DFT results

compound  symmetry  system  experiment  theory  remark  result
MgCrH6  R-3  -  -  PBEsol  -  min. optical phonon freq. at Γ (imag. as negative) -694.4 cm⁻¹
Fe2CoNi4  I4/mmm  -  -  MACE-MPA-0 (machine-learned potential)  -  formation energy 0.00 eV atom⁻¹
chalcopyrite InGaP2  I-42d  -  -  PBEsol  -  relative energy E_rel (reference: P-4m2 structure) -15.91 meV/atom
junction between CdS and Cd0.625Zn0.375Se (substrate: InP(001))  -  -  -  HSE06+SOC  -  E_c(Cd0.625Zn0.375Se) - E_c(CdS) 0.107 eV; E_v(CdS) - E_v(Cd0.625Zn0.375Se) -0.581 eV; theoretical energy gap of CdS 2.092 eV; theoretical energy gap of Cd0.625Zn0.375Se 1.618 eV
Mn2Si4O11  P-1  -  -  r2SCAN+U  -  Pugh's ductility index (B/G) 1.68; longitudinal sound velocity v_L 6.79 km s⁻¹; speed of sound (transverse waves) 3.91 km s⁻¹; Debye-averaged speed of sound 4.34 km s⁻¹; Debye characteristic temperature 572 K; κ_min 1.6 W/m-K
Ba3AlN3  P-1  -  -  HSE06  -  net spin moment 0.00 μB per atom
Ti3MoPt  Cmcm  -  -  r2SCAN  -  L* 83; CIE a* -1; yellowness (b*) 2; C* value in CIELAB color space 2
BaGaGe  P63/mmc  -  -  r2SCAN+rVV10  -  modulus of rigidity (G) 38 GPa; elastic modulus (E) 91 GPa
LiAlTe2  I-42d  -  -  r2SCAN  -  theoretical E_g (direct) 2.78 eV
LaAuOSe  Cmme  (023) facet, top layer Se, then La, from the bulk band edges  -  HSE06  -  surface ionization potential 4.83 eV
C6H10N2O4  Ibam  at 8 GPa  -  DD-r2SCANH  -  theoretical E_g (direct) 3.220 eV
Sr2CaSn6  C2/m  -  -  r2SCAN  -  density of states at the Fermi energy 0.41 per eV per atom
potassium aurate(III)  Pmmm  -  -  r2SCAN  -  heat capacity per unit mass at constant volume and 298 K 0.305 J g⁻¹ K⁻¹
CuZn2AlTe4  I-42m  electron transport  -  HSE06+SOC  -  thermopower at 600 K for a doping level of 1e+18 cm⁻³ -421 uV/K; thermopower at 600 K for a doping level of 1e+19 cm⁻³ -256 uV/K; thermopower at 600 K for a doping level of 1e+20 cm⁻³ -168 uV/K; thermopower at 600 K for a doping level of 1e+21 cm⁻³ -97 uV/K
stannic sulfide  R-3m  -  -  r2SCAN+rVV10  -  vibrational Helmholtz energy A_vib at 50 K 39 meV/atom; vibrational Helmholtz energy A_vib at 100 K 35 meV/atom; vibrational Helmholtz energy A_vib at 200 K 20 meV/atom; vibrational Helmholtz energy A_vib at 298 K -6 meV/atom; vibrational Helmholtz energy A_vib at 600 K -127 meV/atom; vibrational Helmholtz energy A_vib at 1000 K -345 meV/atom
TiI2Cl  Cmcm  -  -  r2SCAN+U+rVV10  -  electron mass parallel to the a-axis 2.5 m₀; electron effective mass along b 4.5 m₀; electron effective mass along [001] 4.9 m₀
LuMn6AlGe5  P-6m2  double counting: fixed, bands: r2scan, kelvin: 600  -  r2SCAN+DMFT at 600 K with a fixed double counting  -  resistivity change with the assumed scattering rate scaled by 0.1 3 %; DMFT-calculated S²/ρ in the PM phase at 600 K 0.1 μW/(cm K²); paramagnetic-state electron thermal conductivity at 600 K from dynamical mean-field theory 7.2 W/m-K
Ba3GeO5  R3m  -  Ba3GeO5 (tetragonal): density 5.79 g/cm³  r2SCAN  -  ρ 5.35 g cm⁻³
BaCaLi2P2  P-3m1  -  -  r2SCAN-L  -  direction-averaged hole mass m_h (harmonic mean) 0.291 m₀
Y3InP  Pnma  -  -  r2SCAN+rVV10  -  principal component of the electric field gradient at the indium site 14.5 ×10²¹ V/m²; asymmetry parameter η of the In EFG tensor 0.27; In quadrupolar coupling magnitude 271 MHz; In NQR frequency ν_NQR (highest line) 44.9 MHz; principal component of the electric field gradient at the phosphorus site 0.90 ×10²¹ V/m²; asymmetry parameter η of the P EFG tensor 0.11
Mn2In2O7  Fd-3m  -  -  HSE06  -  max abs(m) in Mn atomic spheres 2.69 Bohr magnetons
Sr5Zn2Sn  I4/mcm  -  -  r2SCAN  -  cell volume per atom 36.1 Å^3/atom
NbN(100)/monolayer PdSe2  -  -  -  r2SCAN+rVV10  the sheet didn't stay whole  equilibrium interlayer distance d_eq 2.618 Å; work function Φ of the contact 3.196 eV; E_vac(with sheet) − E_vac(without sheet) 1.691 eV
La6PtSe2S3  C2/m  -  -  r2SCAN+rVV10  -  abs. cross section per particle volume (small sphere in water, 400–700 nm) 24 μm²/μm³; abs. cross section per particle volume (small sphere in water, 700–1350 nm) 14 μm²/μm³
Ca2Zn2GeSi  P-6m2  -  -  r2SCAN  -  worst-axis ρ_0λ 115 ×10⁻¹⁶ Ω m²
KSrNbMoO6  Fddd  double counting: following, bands: r2scan, kelvin: 600  -  r2SCAN+DMFT at 600 K, paramagnetic  -  DMFT gap in the paramagnetic phase 0.0 eV; maximum single-axis long-lived local moment of the paramagnetic phase from DMFT 0.82 Bohr magnetons; maximum instantaneous local moment along a single axis (DMFT) 1.82 Bohr magnetons
La3CuIn3Ge2  P-62m  -  -  r2SCAN  -  real part of the dielectric constant at a wavelength of 633 nm 2.3; imaginary part of the relative permittivity at 633 nm 28
TaCrMn  Imma  -  -  r2SCAN+SOC  -  MAE per unit volume 4.90 MJ/m³; anisotropy energy E_ani 0.84 meV per magnetic atom
Ru2AlGe  Fm-3m  -  -  r2SCAN  -  modulus of rigidity (G) 112 GPa; elastic modulus (E) 289 GPa
Ni2PtGe4  R-3m  -  -  r2SCAN  -  L* 77; CIE a* 1; yellowness (b*) -4; C* value in CIELAB color space 5
HfIrAl  Cmcm  -  -  r2SCAN  -  L* 72; CIE a* 1; yellowness (b*) 4; C* value in CIELAB color space 4
MgBe2Te3  Cc  at 300 K  -  r2SCAN+rVV10  -  lattice contribution to the thermal conductivity along a within one grain of size 100 nm 7.2 W/m-K; lattice thermal conductivity κ_L of an individual 100 nm crystallite along the b axis 6.3 W/m-K; lattice contribution to the thermal conductivity along c within one grain of size 100 nm 7.2 W/m-K